DFT results

r2SCAN gives a (0001) slab of N9 Ti12 Zn8 (P-3) (remark: on (0001), next to Zn) a ΔE‡_diss from H₂(g) (r²SCAN) of 1.44 eV, a H₂ dissociation TS energy (r2SCAN) of 1.44 eV and a dissociative chemisorption energy of H₂ with fragments on neighbouring sites at the r²SCAN level of 0.29 eV.

r2SCAN gives a (111) slab of Mg (Fm-3m) (remark: on (111)) a ΔE‡_diss from H₂(g) (r²SCAN) of 0.895 eV, a dissociative chemisorption energy of H₂ with fragments on neighbouring sites at the r²SCAN level of -0.19 eV and a H₂ dissociation TS energy (r2SCAN) of 0.90 eV.